Calculated properties

Formula	Symmetry	Method	Remark	Result
AgMgGaTe3	Cm, No. 8	r²SCAN+rVV10	-	unit-cell volume 376.4 Å³; number of formula units Z 2; volume per atom 31.37 Å³
Sc2Mg5N	R-3m, No. 166	r2SCAN meta-GGA	-	unit-cell volume (hexagonal axes) 487.7 Å³; number of formula units Z 3
CrPd15Sn4	P4/mmm, No. 123	r2SCAN meta-GGA	-	volume of the unit cell (20 atoms) 315.6 Å³; volume per atom 15.78 Å³
Zn3Hg3S4Te2	P3m1, No. 156	GGA-PBEsol	-	unit cell volume (12 atoms) 300.0 Å³
PdAm(IO3)4	P1	r2SCAN meta-GGA	-	volume of the conventional unit cell 291.1 Å³; number of atoms in the cell 18
LuAl(BO3)2	C2, No. 5	r2SCAN meta-GGA	-	unit-cell volume 391.6 Å³; number of formula units Z 4
MnWO4 (manganese tungstate)	P2/c, No. 13	r²SCAN+rVV10	not the ground state	volume of the unit cell 135.6 Å³; number of atoms in the cell 12; volume per atom 11.30 Å³
Zn5SeTe4	I-4m2, No. 119	r2SCAN meta-GGA	-	volume of the unit cell 546.6 Å³; number of formula units Z 2; volume per atom 27.33 Å³
ZnGe2HfO5	P3m1, No. 156	rev-vdW-DF2	-	unit cell volume (Z = 1) 135.5 Å³
CuIn2PSe2	I-4m2, No. 119	GGA-PBEsol	-	conventional cell volume (Z = 2) 294.3 Å³
Ca2Rh2ZnAl	Ibam	r2SCAN meta-GGA	-	conventional cell volume 480.5 Å³; number of atoms in the cell 24
ScMoB2	Amm2, No. 38	DFT-LDA	-	unit cell volume (Z = 2) 87.65 Å³; volume per atom 10.96 Å³